First-principles data

r²SCAN run on Ag₃RuCl₈ (R-3m, #166) finished: mean spins with what they induce (Ru) = 2.68 μB
r²SCAN run on Hf2FeNi (P4/mmm) finished: mean spins with what they induce (Fe) = 1.04 μB
r2SCAN+U run on SnW(PO₄)₂ (C2/m, #12) finished: mean spins with what they induce (W) = 2 μB
r2SCAN+U run on Mg₂MnSbO₆ (P2₁/m, #11) finished: mean spins with what they induce (Mn) = 4 μB
r²SCAN run on BaPr₂NiO₅ (Immm, #71) finished: mean spins with what they induce (Ni) = 1.91 μB
r2SCAN+U run on epsilon-iron(III) oxyhydroxide (Pmn2₁, #31) finished: mean spins with what they induce (Fe) = 5 μB
r2SCAN+U run on InCrVF₆ (P312, #149) finished: mean spins with what they induce (Cr) = 3 μB, mean spins with what they induce (V) = 3 μB
r2SCAN+rVV10 run on C₁₆H₂₄CoN₆O₁₂ (P-1, #2) finished: mean spins with what they induce (Co) = 3 μB
r²SCAN run on BaCoRhO₆ (P1, #1) finished: mean spins with what they induce (Co) = 1.19 μB, mean spins with what they induce (Rh) = 2.45 μB
r²SCAN run on KTl₃Mn₂Cl₉ (P-3m1, #164) finished: mean spins with what they induce (Mn) = 4.49 μB
r2SCAN+U run on Li₂FeV(P₂O₇)₂ (P1, #1) finished: mean spins with what they induce (Fe) = 5 μB, mean spins with what they induce (V) = 2 μB
r2SCAN+U run on Ag₂GaCrF₈ (Cmmm, #65) finished: mean spins with what they induce (Cr) = 3 μB
r2SCAN+U run on KMnCl3 (P4/mbm) finished: mean spins with what they induce (Mn) = 5 μB
r2SCAN+U run on RbFeP₂O₇ (rubidium iron diphosphate) (P2₁/c, #14) finished: mean spins with what they induce (Fe) = 5 μB
r2SCAN+U run on NiV₂O₆ (nickel(II) metavanadate) (C2/c, #15) finished: mean spins with what they induce (Ni) = 2 μB
r2SCAN+U run on MnPdAsO6 (C2/c) finished: mean spins with what they induce (Mn) = 4 μB
r2SCAN+U+rVV10 run on Ag2VCl6 (P21/c) finished: mean spins with what they induce (V) = 1 μB
r2SCAN+U run on Li₃MnFeO₆ (C2, #5) finished: mean spins with what they induce (Mn) = 3 μB, mean spins with what they induce (Fe) = 3 μB
r²SCAN run on NH₄MnAs₃S₆ (R3, #146) finished: mean spins with what they induce (Mn) = 5 μB
r²SCAN run on NbMn₄Zn (F-43m, #216) finished: mean spins with what they induce (Mn) = 2.14 μB
r²SCAN run on Zn2MnTe3 (Cc) finished: mean spins with what they induce (Mn) = 4.92 μB
r2SCAN+U+rVV10 run on Rb₃Mo₂Br₉ (P6₃/mmc, #194) finished: mean spins with what they induce (Mo) = 3 μB
r2SCAN+U run on AlCrTaO6 (P42nm) finished: mean spins with what they induce (Cr) = 2 μB
r2SCAN+U run on LuMnO3 (Pnma) finished: mean spins with what they induce (Mn) = 4 μB